DFT results

Within HSE06 + SOC, electrons in ZnAl2Te3Se [P1] is found to have a maximum S²σ/τ at 300 K of 9.4 ×10¹⁰ W/(m K² s), a maximum S²σ/τ at 600 K of 33 ×10¹⁰ W/(m K² s) and a maximum S²σ/τ at 900 K of 63 ×10¹⁰ W/(m K² s).
Within r2SCAN + SOC, conduction electrons in tetragonal MgCdSn2As4 (magnesium cadmium tin arsenide) [I-4] (remark: The undoped crystal's own electrons and holes change the coefficient by 10 μV/K or more up to 10¹⁸ per cm³ at 900 K, and the second set's often at heavier doping and lower temperature too. Those values hang on the gap, and on giving electrons and holes the same relaxation time. r2SCAN usually makes a gap too narrow. HSE06 gives these bands a gap of 0.80 eV) is found to have a peak relaxation-time-normalized power factor at 900 K with S at least 100 μV K⁻¹ in absolute value of 4.6 ×10¹⁰ W/(m K² s).
Holes in SrHfO3 [R-3c] was studied in r2SCAN + SOC, where its maximum S²σ/τ at 300 K equals 35 ×10¹⁰ W/(m K² s), its maximum S²σ/τ at 600 K equals 59 ×10¹⁰ W/(m K² s) and its maximum S²σ/τ at 900 K equals 70 ×10¹⁰ W/(m K² s).
Electrons in SrSiO3 [Pm-3m] was studied in HSE06 + SOC, where its maximum S²σ/τ at 300 K equals 2.4 ×10¹⁰ W/(m K² s), its maximum S²σ/τ at 600 K equals 6.7 ×10¹⁰ W/(m K² s) and its maximum S²σ/τ at 900 K equals 12 ×10¹⁰ W/(m K² s).
Within HSE06 + SOC, hole transport in monoclinic KNO2 (potassium nitrite) [Cm] is found to have a maximum S²σ/τ at 300 K of 14 ×10¹⁰ W/(m K² s), a maximum S²σ/τ at 600 K of 23 ×10¹⁰ W/(m K² s) and a maximum S²σ/τ at 900 K of 23 ×10¹⁰ W/(m K² s).
Within HSE06 + SOC, hole transport in perovskite calcium zirconium sulfide [Pnma] is found to have a maximum S²σ/τ at 300 K of 8.9 ×10¹⁰ W/(m K² s), a maximum S²σ/τ at 600 K of 23 ×10¹⁰ W/(m K² s) and a maximum S²σ/τ at 900 K of 36 ×10¹⁰ W/(m K² s).
Within HSE06 + SOC, conduction electrons in tetragonal MgAu2O4 (magnesium gold oxide) [I4_1/a] is found to have a maximum S²σ/τ at 300 K of 9.8 ×10¹⁰ W/(m K² s), a maximum S²σ/τ at 600 K of 22 ×10¹⁰ W/(m K² s) and a maximum S²σ/τ at 900 K of 27 ×10¹⁰ W/(m K² s).
Electrons in Ba3Bi2O8 [R-3m] was studied in HSE06 + SOC, where its maximum S²σ/τ at 300 K equals 2.5 ×10¹⁰ W/(m K² s), its maximum S²σ/τ at 600 K equals 6.8 ×10¹⁰ W/(m K² s) and its maximum S²σ/τ at 900 K equals 12 ×10¹⁰ W/(m K² s).
Within HSE06 + SOC, conduction electrons in orthorhombic HgZn3O4 (mercury zinc oxide) [Pmn2_1] is found to have a maximum S²σ/τ at 300 K of 1.7 ×10¹⁰ W/(m K² s), a maximum S²σ/τ at 600 K of 4.7 ×10¹⁰ W/(m K² s) and a maximum S²σ/τ at 900 K of 8.6 ×10¹⁰ W/(m K² s).
Hole transport in orthorhombic MgAlON [Pca2_1] was studied in HSE06 + SOC, where its maximum S²σ/τ at 300 K equals 10 ×10¹⁰ W/(m K² s), its maximum S²σ/τ at 600 K equals 17 ×10¹⁰ W/(m K² s) and its maximum S²σ/τ at 900 K equals 24 ×10¹⁰ W/(m K² s).
Within HSE06 + SOC, conduction electrons in luzonite-type InGa3P4 is found to have a maximum S²σ/τ at 300 K of 22 ×10¹⁰ W/(m K² s), a maximum S²σ/τ at 600 K of 68 ×10¹⁰ W/(m K² s) and a maximum S²σ/τ at 900 K of 130 ×10¹⁰ W/(m K² s).
Within HSE06 + SOC, conduction electrons in cubic ZnRh2Se4 (zinc rhodium selenide) [Fd-3m] is found to have a maximum S²σ/τ at 300 K of 15 ×10¹⁰ W/(m K² s), a maximum S²σ/τ at 600 K of 52 ×10¹⁰ W/(m K² s) and a maximum S²σ/τ at 900 K of 93 ×10¹⁰ W/(m K² s).
Conduction electrons in costibite (cobalt antimony sulfide) was studied in HSE06 + SOC, where its peak relaxation-time-normalized power factor at 300 K with S at least 100 μV K⁻¹ in absolute value equals 9.3 ×10¹⁰ W/(m K² s).
Conduction electrons in rhombohedral RbSmS2 (rubidium samarium sulfide) [R-3m] was studied in r2SCAN + SOC, where its maximum S²σ/τ at 300 K equals 12 ×10¹⁰ W/(m K² s), its maximum S²σ/τ at 600 K equals 33 ×10¹⁰ W/(m K² s) and its maximum S²σ/τ at 900 K equals 58 ×10¹⁰ W/(m K² s).
Hole transport in tetragonal Ca2Sb (calcium antimonide) [I4/mmm] was studied in HSE06 + SOC, where its maximum S²σ/τ at 300 K equals 12 ×10¹⁰ W/(m K² s), its maximum S²σ/τ at 600 K equals 19 ×10¹⁰ W/(m K² s) and its maximum S²σ/τ at 900 K equals 21 ×10¹⁰ W/(m K² s).
Electrons in Ba2(C3O3N3)(OCN) [P-1] was studied in HSE06 + SOC, where its maximum S²σ/τ at 300 K equals 8.9 ×10¹⁰ W/(m K² s), its maximum S²σ/τ at 600 K equals 15 ×10¹⁰ W/(m K² s) and its maximum S²σ/τ at 900 K equals 16 ×10¹⁰ W/(m K² s).